Crystal, Space group, Functional, Result
potassium manganese fluoride (K₂MnF₄), I4/mmm, DFT-PBEsol, volume of the conventional unit cell 229.9 Å³; number of formula units Z 2
francium tin hydride (Fr₂SnH₆), P3̄m1, DFT-r2SCAN, volume of the conventional unit cell (9 atoms) 172.5 Å³
cesium niobium chloride (CsNbCl₆), P3̄1c, DFT-PBE, volume of the conventional unit cell (Z = 2) 664.0 Å³
francium rubidium antimonide (Fr₂RbSb), P6₃/mmc, DFT-HSE06, volume of the conventional unit cell (Z = 2) 446.9 Å³
K₂BaMoWO₈, R3m, WC, volume of the conventional unit cell (hexagonal axes) 654.0 Å³; number of atoms in the cell 39; volume per atom 16.77 Å³
CdSiP2, P3m1, PET-MAD-S 1.6 (machine-learned potential), volume of the conventional unit cell (Z = 1) 87.69 Å³
ScIn5Sb2Te4, P1, DFT-r2SCAN, volume of the conventional unit cell 354.4 Å³; number of atoms in the cell 12
ytterbium bromide (YbBr₂), Pnnm, DFT-r2SCAN, volume of the conventional unit cell 196.7 Å³; number of atoms in the cell 6
calcium chromium tantalum nitride (Ca₃CrTa₃N₈), R3̄m, DFT-r2SCAN, "volume of the conventional unit cell (hexagonal axes, Z = 3) 559.4 Å³"
Pb₃GeSn₂, P3m1, PET-MAD-S 1.6 (machine-learned potential), volume of the conventional unit cell 218.6 Å³; number of atoms in the cell 6; volume per atom 36.43 Å³
tin arsenide (SnAs), Pbam, r2SCAN+rVV10, volume of the conventional unit cell (Z = 12) 741.8 Å³; volume per atom 30.91 Å³
rubidium thorium copper sulfide (RbThCuS₃), Cmcm, DFT-r2SCAN, volume of the conventional unit cell (24 atoms) 634.0 Å³
YOH, Fddd, r2SCAN+rVV10, volume of the conventional unit cell (Z = 16) 670.8 Å³
LiBeTiF7, Cm, r2SCAN+U, volume of the conventional unit cell 530.8 Å³; number of formula units Z 4; volume per atom 13.27 Å³
InH₃O₃, P6₃/m, DFT-PBE, volume of the conventional unit cell 135.3 Å³; number of atoms in the cell 14
silver strontium oxide (Ag₂SrO₂), I4₁/amd, DFT-r2SCAN, volume of the conventional unit cell 333.6 Å³; number of atoms in the cell 20; volume per atom 16.68 Å³